First-principles data

At the r²SCAN+rVV10 level, CaSn2P2 [R-3m] shows a states at the Fermi level of 0.080 per eV per atom.
According to r2SCAN, CaIn2Ge2 [P-3m1] has a field gradient Vzz (Ca) of 0.54 ×10²¹ V/m², a field gradient's asymmetry (Ca) of 0.00, a quadrupole coupling size (Ca) of 0.535 MHz, a highest NQR line (Ca) of 0.115 MHz, a field gradient Vzz (In) of 4.74 ×10²¹ V/m² and a field gradient's asymmetry (In) of 0.00.
At the r2SCAN level, vanadium on the cadmium site (site 1 of 3) in Mg₃Cd₃Se₂Te₄ [P3m1] (1 in 9) shows a lattice constant a of 4.467 Å, a lattice constant c of 22.02 Å, a mean distance from the doped site to its 4 nearest neighbours of 2.680 Å and a change in volume per atom of -0.813 %.
According to r2SCAN, InAl₂Cl₇(010) [C2] has a surface energy of 0.06 J/m².
At the r2SCAN level, Fe₃GaN [R3̄m] shows a largest atomic moment of 2.22 μB, a magnetisation of 0.00 T, a size of the spin polarisation at Fermi level of 0.00 % and a lead of parallel spins over the best other order of -14 meV per magnetic atom.
According to GW (G0W0 from r²SCAN), PbZrO3 [Pbam] has a computed band gap of 3.73 eV.
According to r2SCAN, BaMgZn₂Ge₂ [P3̄m1] has a field gradient Vzz (Ge) of -0.08 ×10²¹ V/m², a field gradient's asymmetry (Ge) of 0.00, a quadrupole coupling size (Ge) of 0.393 MHz and a highest NQR line (Ge) of 0.065 MHz.
According to TASK, Ga₂ZnSnN₄ [Pm] has a hole mass (harmonic mean over directions) of 0.460 m_e.